DFT results

BaGa2Ge2O8 (P21/c), Ba vacancy (V(Ba)) by r²SCAN with HSE06 band edges → full width at half maximum of the emission band at 300 K for electron capture at charge -1 0.71 eV
Ca2Se3Sr (P-3m1), H interstitial (H(i)) by r²SCAN+rVV10 with HSE06 band edges → full width at half maximum of the emission band at 300 K for electron capture at charge 0 0.48 eV
Cs3LiO16Ti7 (P1), vanadium incorporated on the Li sublattice by r²SCAN with HSE06 band edges (remark: further charges may be stable) → full width at half maximum of the emission band at 300 K for electron capture at charge +4 0.65 eV
SrSiO3 (Pm-3m), O vacancy by r²SCAN with HSE06 band edges (remark: further charges may be stable) → emission FWHM at 300 K for hole capture in charge state +1 0.82 eV
AlO6TeY (P-31c), Y vacancy (V(Y)) by r²SCAN with HSE06 band edges → full width at half maximum of the emission band at 300 K for electron capture at charge -2 0.77 eV
anatase O2Ti, La incorporated on the Ti sublattice (La(Ti)) by DD-RSH-CAM → full width at half maximum of the emission band at 300 K for electron capture at charge 0 0.81 eV
cation-ordered wurtzite N4WZn3, O incorporated on the N sublattice (O(N)), site 2a at 0 0.83 0.15 by r²SCAN with HSE06 band edges → emission FWHM at 300 K for hole capture in charge state 0 0.50 eV
Al4Ba6O15Sc2 (P2/c), La incorporated on the Ba sublattice (La(Ba)), site 4g at 0.5 0.25 0.58 by r²SCAN with HSE06 band edges → emission FWHM at 300 K for hole capture in charge state 0 0.70 eV
As2O7Ti (C2/c), Si incorporated on the As sublattice (Si(As)) by r²SCAN with HSE06 band edges → full width at half maximum of the emission band at 300 K for electron capture at charge 0 0.68 eV
FNSr2 (Fd-3m), Sr vacancy (V(Sr)) by r²SCAN with HSE06 band edges → full width at half maximum of the emission band at 300 K for electron capture at charge -1 0.46 eV
pyrite-type MgSe2, Se vacancy (V(Se)) by r²SCAN with HSE06 band edges → emission FWHM at 300 K for hole capture in charge state -1 0.52 eV
BCl2KO3Zn2 (R32), O vacancy (V(O)) by r²SCAN with HSE06 band edges (remark: further charges may be stable) → full width at half maximum of the emission band at 300 K for electron capture at charge +2 0.74 eV
double perovskite DyNbO6Sr2, N incorporated on the O sublattice (N(O)), site 4e at 0.35 0.23 0.05 by r²SCAN with HSE06 band edges → full width at half maximum of the emission band at 300 K for electron capture at charge 0 0.71 eV
tetragonal SrZrO3 (I4/mcm), O vacancy, site 4a at 0 0 0.25 by r²SCAN with HSE06 band edges (remark: further charges may be stable; The perfect crystal gains by a distortion that a defect or a carrier set off in another calculation, so it is probably unstable at 0 K, and these numbers are for the undistorted form) → emission FWHM at 300 K for hole capture in charge state +1 0.69 eV
O4SrY2 (Fd-3m), F incorporated on the O sublattice (F(O)) by r²SCAN with HSE06 band edges (remark: further charges may be stable) → emission FWHM at 300 K for hole capture in charge state -1 0.53 eV
ordered Sc0.5Al0.5N (Pmc21), native Al interstitial (Al(i)) by r²SCAN with HSE06 band edges (remark: further charges may be stable) → emission FWHM at 300 K for hole capture in charge state +2 0.53 eV
chalcopyrite ZnSiP2 (I-42d), Cr on Zn's site by r²SCAN with HSE06 band edges → full width at half maximum of the emission band at 300 K for electron capture at charge +1 0.22 eV
SrYF5 (C2/c), La on Sr's site by r²SCAN with HSE06 band edges → emission FWHM at 300 K for hole capture in charge state 0 0.78 eV
ClNa3O (Pm-3m), S incorporated on the Cl sublattice (S(Cl)) by r²SCAN with HSE06 band edges (remark: further charges may be stable) → full width at half maximum of the emission band at 300 K for electron capture at charge 0 0.58 eV
3C-CSi, Nb incorporated on the Si sublattice (Nb(Si)) by r²SCAN with HSE06 band edges (remark: further charges may be stable) → emission FWHM at 300 K for hole capture in charge state 0 0.39 eV
paralstonite Ba0.5Ca0.5CO3, K incorporated on the Ba sublattice (K(Ba)) by r²SCAN with HSE06 band edges (remark: further charges may be stable) → full width at half maximum of the emission band at 300 K for electron capture at charge 0 0.71 eV
huntite-type Al3B4HoO12, Ho vacancy (V(Ho)) by r²SCAN with HSE06 band edges → full width at half maximum of the emission band at 300 K for electron capture at charge -2 0.90 eV
cubic Y2O3 (Ia-3), Ba on Y's site, site 8a at 0 0 0 by r²SCAN with HSE06 band edges (remark: further charges may be stable) → full width at half maximum of the emission band at 300 K for electron capture at charge 0 0.67 eV
olivine-type Mg2Se4Si, Se on the Si site (Se(Si)) by r²SCAN with HSE06 band edges → emission FWHM at 300 K for hole capture in charge state -1 0.51 eV
ordered Mg0.5Hg0.5SiP2 (I-4), Si on the Mg site (Si(Mg)) by r²SCAN with HSE06 band edges → emission FWHM at 300 K for hole capture in charge state +1 0.34 eV
GeO14Ti3Y4 (R-3m), N incorporated on the O sublattice (N(O)), site 18h at 0.14 0.86 0.69 by r²SCAN with HSE06 band edges → full width at half maximum of the emission band at 300 K for electron capture at charge 0 0.70 eV
Ta9VO25 (I-4), F on O's site, site 8g at 0.18 0.78 0.01 by r²SCAN with HSE06 band edges (remark: further charges may be stable) → emission FWHM at 300 K for hole capture in charge state 0 0.71 eV
Au3NbTe4 (P-43m), I incorporated on the Te sublattice (I(Te)) by r²SCAN+rVV10 with HSE06 band edges → emission FWHM at 300 K for hole capture in charge state 0 0.18 eV
PdB2O4 (I-42d), Pd vacancy, site 4a at 0 0 0 by r²SCAN with HSE06 band edges (remark: further charges may be stable) → full width at half maximum of the emission band at 300 K for electron capture at charge -1 0.45 eV
F8Sc2Sr (C2/m), native Sc interstitial (Sc(i)) by r²SCAN with HSE06 band edges → emission FWHM at 300 K for hole capture in charge state +2 0.86 eV
Cu2KNbSe4 (Ama2), Se vacancy (V(Se)), site 4b at 0.25 0.29 0.49 by r²SCAN+rVV10 with HSE06 band edges (remark: further charges may be stable) → full width at half maximum of the emission band at 300 K for electron capture at charge +1 0.41 eV
HMgN (P6/m), Si incorporated on the N sublattice (Si(N)), site 6k at 0.08 0.35 0.5 by r²SCAN with HSE06 band edges (remark: further charges may be stable) → emission FWHM at 300 K for hole capture in charge state -1 0.61 eV